Within r2SCAN, Zn$_{4}$La$_{3}$Ge$_{4}$ in #71 is found to have an intrinsic (phonon-limited) resistivity along the easy transport direction at 300 K of 67.99 μΩ·cm.